Computed values

K3TaO8 (I-42m) | DFT-PBEsol | volume of the unit cell (Z = 2) 359.0 Å³
Fe-Co-Ni-Pt compound Fe12CoNiPt2 (I4/mmm) | PET-OMat-S (machine-learned potential) | volume of the unit cell 395.1 Å³ | number of formula units Z 2
Pt-Cu-Sn compound Pt3CuSn6 (R-3m) | DFT-r2SCAN | volume of the unit cell (hexagonal axes) 645.5 Å³ | number of formula units Z 3 | volume per atom 21.52 Å³
Ti-Ag-Cu compound Ti2AgCu3 (P3m1) | MACE-MPA-0 (machine-learned potential) | volume of the unit cell 88.29 Å³ | number of formula units Z 1 | volume per atom 14.72 Å³
Ca-Zn-Sn compound Ca3ZnSn2 (P4/mmm) | DFT-PBEsol | volume of the unit cell (6 atoms) 155.6 Å³
CoNiSi4 (P4/mmm) | MACE-MPA-0 (machine-learned potential) | volume of the unit cell 78.82 Å³ | number of formula units Z 1 | volume per atom 13.14 Å³
Ca-Mg-Zn compound CaMg2Zn9 (C2/m) | r2SCAN+D4 | volume of the unit cell (Z = 2) 390.9 Å³ | volume per atom 16.29 Å³
Cu2Sn3 (P-3m1) | rSCAN | volume of the unit cell (Z = 1) 105.1 Å³